First-principles data

## Cs6Fe2Cl7F5 (P4/mmm)
r²SCAN+U+rVV10 results
unit cell volume (Z = 1): 520.8 Å³

## tetragonal Ti4Ru5Ge (P4/mmm, tetragonal)
SevenNet-l3i5 (machine-learned potential) results
unit cell volume (10 atoms): 145.3 Å³

## WC-type molybdenum monocarbide
PBEsol results
unit cell volume (Z = 1): 20.35 Å³
volume per atom: 10.18 Å³

## NaRhF4 (Cmmm)
r²SCAN+rVV10 results
unit cell volume: 154.9 Å³
number of atoms in the cell: 12

## orthorhombic Hf4In (Immm, orthorhombic)
PBEsol results
unit cell volume (Z = 2): 215.5 Å³

## triclinic Bi2Sc2Hf3S12 (P1, triclinic)
r²SCAN+rVV10 results
unit cell volume (19 atoms): 449.5 Å³
volume per atom: 23.66 Å³

## monoclinic NiC2N2SeS (Cm, monoclinic)
LDA results
unit cell volume: 213.7 Å³
number of formula units Z: 2

## monoclinic Hf2VS4Se2 (Cm, monoclinic)
PBE+D3(BJ) results
unit cell volume: 372.5 Å³
number of atoms in the cell: 18

## tetragonal NaLi3(NH2)4 (I-4, tetragonal)
r²SCAN+rVV10 results
unit cell volume: 279.4 Å³
number of atoms in the cell: 32

## trigonal Nb6CN2 (P-31m, trigonal)
HSE06 results
unit cell volume: 120.7 Å³
number of formula units Z: 1
volume per atom: 13.41 Å³

## NaAlSnTeSe3 (P1)
r2SCAN results
unit cell volume: 221.2 Å³
number of atoms in the cell: 7
volume per atom: 31.59 Å³

## tetragonal Ti5MoAu2 (P-4m2, tetragonal)
PBEsol results
unit cell volume (8 atoms): 126.9 Å³